Calculated properties

amorphous Zn31Sn30In29Ga10 oxide
functional: r2SCAN+rVV10
remark: a learned potential made the glass
harmonic specific heat at 100 K: 0.179 J/(g K)
harmonic specific heat at 150 K: 0.262 J/(g K)
harmonic specific heat at 200 K: 0.325 J/(g K)
harmonic specific heat at 250 K: 0.371 J/(g K)
harmonic specific heat at room temperature: 0.404 J/(g K)
harmonic specific heat at 400 K: 0.446 J/(g K)

amorphous (TiO2)0.351(Ga2O3)0.17(GeO2)0.246(SiO2)0.234
functional: r2SCAN+rVV10
remark: a learned potential made the glass
harmonic specific heat at 100 K: 0.232 J/(g K)
harmonic specific heat at 150 K: 0.351 J/(g K)
harmonic specific heat at 200 K: 0.446 J/(g K)
harmonic specific heat at 250 K: 0.521 J/(g K)
harmonic specific heat at room temperature: 0.580 J/(g K)
harmonic specific heat at 400 K: 0.661 J/(g K)